Ni3N (P6322); r²SCAN; volume of the conventional unit cell: 76.79 Å³; number of formula units Z: 2